At the r²SCAN+U level, NiCoAsO6 (space group P-31c) shows a formation energy relative to the convex hull of 129 meV per atom, a Fermi-level density of states of 0.38 per eV per atom, a Sommerfeld constant without mass enhancement of 8.10 mJ/(mol K²) and a calculated density of 5.65 g/cm^3.

At the r2SCAN meta-GGA level, TiPtSi (space group Pnma, No. 62) shows a C_p(300 K) of 68.1 J/(mol K), a heat capacity per unit mass at 300 K of 0.251 J g⁻¹ K⁻¹ and an electronic contribution to the heat capacity of 0.6 J/(mol K).

At the r2SCAN meta-GGA level, VRuAs (space group F-43m, No. 216) shows a wavenumber of the lowest-lying optical phonon at the Brillouin zone centre (negative if imaginary) of 218.4 1/cm, an α_V/3 (300 K) of 6.194 ppm/K, a thermodynamic Grüneisen parameter γ_th at 300 K of 1.555, a heat capacity at constant pressure (300 K) of 68.67 J/(mol K) and a S at 298.15 K of 80.73 J/(mol K).

According to r2SCAN meta-GGA, NiPd6Sn (space group P4/mmm, No. 123) has a formation energy relative to the convex hull of 64 meV per atom, a crystal binding energy relative to isolated atoms of 4.27 eV/atom, a Fermi-level density of states of 0.90 per eV per atom, a Sommerfeld constant without mass enhancement of 16.96 mJ/(mol K²), a calculated density of 11.22 g/cm^3 and a formation energy with SOC of -0.204 eV/atom.

According to r2SCAN meta-GGA, Dy3Mn3Ga2Si (space group P-62m, No. 189) has a formation energy relative to the convex hull of 28 meV per atom, a Fermi-level density of states of 0.47 per eV per atom, a Sommerfeld constant without mass enhancement of 9.90 mJ/(mol K²), a calculated density of 7.59 g/cm^3 and a net magnetic moment excluding 4f moments of 0.00 μB per formula unit.

According to r2SCAN meta-GGA, CaAg4Zn2Al (space group R-3m) has a formation energy relative to the convex hull of 115 meV per atom, a crystal binding energy relative to isolated atoms of 2.61 eV/atom, a Fermi-level density of states of 0.30 per eV per atom, a Sommerfeld constant without mass enhancement of 5.60 mJ/(mol K²) and a calculated density of 7.03 g/cm^3.

According to r²SCAN+U, SrMgV(PO4)2 (space group P-1, No. 2) has a phonon entropy at 50 K of 13 J/(mol K), a phonon entropy at 100 K of 53 J/(mol K), a phonon entropy at 200 K of 142 J/(mol K), a phonon entropy at 298 K of 218 J/(mol K), a phonon entropy at 600 K of 395 J/(mol K) and a phonon entropy at 1000 K of 547 J/(mol K).

According to r2SCAN meta-GGA, DyMgSn (space group I4/mmm, No. 139) has a C_V,m at 50 K of 28.2 J/(mol K), a C_V,m at 100 K of 53.4 J/(mol K), a C_V,m at 200 K of 68.1 J/(mol K), a C_V,m at 298 K of 71.7 J/(mol K), a C_V,m at 600 K of 74.1 J/(mol K) and a C_V,m at 1000 K of 74.4 J/(mol K).

At the PBEsol+DMFT level, V4Cr3Ru (space group Pmmm) shows an electronic specific-heat coefficient γ of 12.040 mJ/(mol K²).

At the r2SCAN meta-GGA level, La2CoZn16 (space group R3m) shows a formation energy relative to the convex hull of 32 meV per atom, a crystal binding energy relative to isolated atoms of 2.16 eV/atom, a Fermi-level density of states of 0.35 per eV per atom, a Sommerfeld constant without mass enhancement of 15.8 mJ/(mol K²) and a calculated density of 7.48 g/cm^3.

According to r²SCAN+rVV10, La4AsP2Te (space group P2/m, No. 10) has a formation energy relative to the convex hull of 15 meV per atom, a crystal binding energy relative to isolated atoms of 5.57 eV/atom, a Fermi-level density of states of 0.27 per eV per atom, a Sommerfeld constant without mass enhancement of 5.12 mJ/(mol K²), a calculated density of 5.77 g/cm^3 and a formation energy with SOC of -1.869 eV/atom.

According to PBEsol+DMFT, Sc3Zr3VBi2 (space group P-62m) has an electronic specific-heat coefficient γ of 26.937 mJ/(mol K²).

At the PBEsol+DMFT level, V10Mo (space group C2/m, No. 12) shows an electronic specific-heat coefficient γ of 53.50 mJ/(mol K²).

According to r2SCAN meta-GGA, HoPdGa (space group Pnma) has a formation energy relative to the convex hull of 0.0 meV per atom, a Fermi-level density of states of 0.53 per eV per atom, a Sommerfeld constant without mass enhancement of 3.75 mJ/(mol K²) and a calculated density of 9.84 g/cm^3.

At the r2SCAN meta-GGA level, V12AuSi3 (space group Pmmm, No. 47) shows a formation energy relative to the convex hull of 16 meV per atom, a crystal binding energy relative to isolated atoms of 4.99 eV/atom, a Fermi-level density of states of 1.15 per eV per atom, a Sommerfeld constant without mass enhancement of 43.5 mJ/(mol K²), a calculated density of 7.01 g/cm^3 and a formation energy with SOC of -0.408 eV/atom.

At the r2SCAN meta-GGA level, Y2Cu3Ga5 (space group Ibam, No. 72) shows a formation energy relative to the convex hull of 0.0 meV per atom, a crystal binding energy relative to isolated atoms of 3.95 eV/atom, a Fermi-level density of states of 0.35 per eV per atom, a Sommerfeld constant without mass enhancement of 8.3 mJ/(mol K²) and a calculated density of 6.96 g/cm^3.

According to r2SCAN meta-GGA, Ca8Mg2Ga (space group C2/m, No. 12) has a formation energy relative to the convex hull of 46 meV per atom, a crystal binding energy relative to isolated atoms of 2.19 eV/atom, a Fermi-level density of states of 0.93 per eV per atom, a Sommerfeld constant without mass enhancement of 24.1 mJ/(mol K²) and a calculated density of 1.88 g/cm^3.

At the r2SCAN meta-GGA level, amorphous Co78Fe11Zr11 (remark: a learned potential made the glass) shows a S_vib(300 K) of 3.70 k_B per atom and a ZPE of 34.6 meV per atom.

At the r²SCAN+rVV10 level, Tl3GaCr2Te6 (space group C2/m, No. 12) shows a formation energy relative to the convex hull of 59 meV per atom, a crystal binding energy relative to isolated atoms of 3.09 eV/atom, a Fermi-level density of states of 0.22 per eV per atom, a Sommerfeld constant without mass enhancement of 6.4 mJ/(mol K²), a calculated density of 7.59 g/cm^3 and a formation energy with SOC of -0.348 eV/atom.

At the r²SCAN+rVV10 level, Ba4PdSeBr2 (space group P2/m) shows a formation energy relative to the convex hull of 44 meV per atom, a crystal binding energy relative to isolated atoms of 4.05 eV/atom, a Fermi-level density of states of 0.53 per eV per atom, a Sommerfeld constant without mass enhancement of 10.00 mJ/(mol K²) and a calculated density of 5.08 g/cm^3.

At the r²SCAN, harmonic level, AgZnInTe3 (space group Cm, No. 8) shows a vibrational contribution to the entropy at 298 K using the r²SCAN functional of 274.2 J/(mol K), a highest zone-centre mode frequency from r²SCAN, neglecting LO–TO splitting of 184 1/cm, a largest imaginary phonon frequency (r2SCAN, given as negative, 0 if none) of 0 1/cm, a lowest zone-center optical phonon frequency from r2SCAN (imaginary modes shown as negative) of 32 1/cm, a mean phonon wavenumber at the r²SCAN level of 108 1/cm and a r2SCAN ZPE of 20.1 meV per atom.

According to r2SCAN meta-GGA, La3NiGa10 (space group Pmmm, No. 47) has a formation energy relative to the convex hull of 0.0 meV per atom, a crystal binding energy relative to isolated atoms of 3.87 eV/atom, a Fermi-level density of states of 0.30 per eV per atom, a Sommerfeld constant without mass enhancement of 9.9 mJ/(mol K²) and a calculated density of 6.83 g/cm^3.

According to r²SCAN+rVV10, Ba5SrTe6 (space group C2/m) has a phonon entropy at 50 K of 119 J/(mol K), a phonon entropy at 100 K of 278 J/(mol K), a phonon entropy at 200 K of 472 J/(mol K), a phonon entropy at 298 K of 589 J/(mol K), a phonon entropy at 600 K of 797 J/(mol K) and a phonon entropy at 1000 K of 949 J/(mol K).

At the r2SCAN meta-GGA level, Sc2Ni2Zn3 (space group C2/m) shows a formation energy relative to the convex hull of 60 meV per atom, a crystal binding energy relative to isolated atoms of 3.50 eV/atom, a Fermi-level density of states of 0.55 per eV per atom, a Sommerfeld constant without mass enhancement of 9.03 mJ/(mol K²) and a calculated density of 6.24 g/cm^3.

According to r²SCAN, harmonic, Na4Li7Cu3SnTe9 (space group C2221, No. 20) has an upper-to-lower edge frequency ratio of the lowest phonon band gap (r2SCAN, 1 if no gap) of 1.08, a r2SCAN ZPE of 29.6 meV per atom and a vibrational contribution to the entropy at 298 K using the r²SCAN functional of 917 J/(mol K).

According to PBEsol+DMFT, TiV2Ta3Ge3 (space group Amm2, No. 38) has an electronic specific-heat coefficient γ of 47.610 mJ/(mol K²).

According to r2SCAN meta-GGA, Fe7CoN2 (space group Fm-3m, No. 225) has a formation energy relative to the convex hull of 74 meV per atom, a crystal binding energy relative to isolated atoms of 4.74 eV/atom, a Fermi-level density of states of 0.69 per eV per atom, a Sommerfeld constant without mass enhancement of 16.3 mJ/(mol K²) and a calculated density of 7.33 g/cm^3.

At the r2SCAN meta-GGA level, MgCr5S8 (space group I-4m2, No. 119) shows a C_V,m at 50 K of 42 J/(mol K), a C_V,m at 100 K of 143 J/(mol K), a C_V,m at 200 K of 265 J/(mol K), a C_V,m at 298 K of 307 J/(mol K), a C_V,m at 600 K of 337 J/(mol K) and a C_V,m at 1000 K of 344 J/(mol K).

According to r2SCAN meta-GGA, PrTaO4 (space group P21/c) has a phonon entropy at 50 K of 10.8 J/(mol K), a phonon entropy at 100 K of 35.4 J/(mol K), a phonon entropy at 200 K of 85.2 J/(mol K), a phonon entropy at 298 K of 127.8 J/(mol K), a phonon entropy at 600 K of 218.4 J/(mol K) and a phonon entropy at 1000 K of 291.6 J/(mol K).

According to r2SCAN meta-GGA, Pd9Ag2Au (space group P4/mmm) has a formation energy relative to the convex hull of 10 meV per atom, a crystal binding energy relative to isolated atoms of 3.88 eV/atom, a Fermi-level density of states of 1.12 per eV per atom, a Sommerfeld constant without mass enhancement of 31.7 mJ/(mol K²), a calculated density of 12.24 g/cm^3 and a formation energy with SOC of -0.040 eV/atom.

According to PBEsol+DMFT, a TiAlN(100) slab (space group I-4m2, No. 119) (4.2 Å film) has an electronic specific-heat coefficient γ of 14.508 mJ/(mol K²).

According to r²SCAN+rVV10, BaTm2Se4 (space group Pnma, No. 62) has a C_V,m at 50 K of 74.9 J/(mol K), a C_V,m at 100 K of 134.4 J/(mol K), a C_V,m at 200 K of 162.4 J/(mol K), a C_V,m at 298 K of 169.4 J/(mol K), a C_V,m at 600 K of 172.9 J/(mol K) and a C_V,m at 1000 K of 174.3 J/(mol K).